Computed values

YNi3Cu2 in #191
functional: r2SCAN meta-GGA
real permittivity ε′ at 633 nm: -10
ε″(633 nm): 19

La6Mg23P in #225
functional: r2SCAN meta-GGA
real permittivity ε′ at 633 nm: -15
ε″(633 nm): 20

Sc3As2 in #62
functional: r2SCAN meta-GGA
real permittivity ε′ at 633 nm: 6.6
ε″(633 nm): 7.6

Sc4NiGa12 in #229
functional: r2SCAN meta-GGA
real permittivity ε′ at 633 nm: -4.1
ε″(633 nm): 28